Computed values

compound  symmetry  case  functional  remark  energy of formation [eV]
rhombohedral Pd3SbO8  R-3m  neutral antimony-on-palladium antisite defect, 24-atom cell, μ_i = μ_i(pure element)  GGA-PBEsol  -  -2.34
tetragonal Fe5Si2B  I4/mcm  neutral vacancy on the silicon sublattice, Si-rich limit  r2SCAN meta-GGA  ends as Fe on Si's site beside a vacancy of Fe  1.59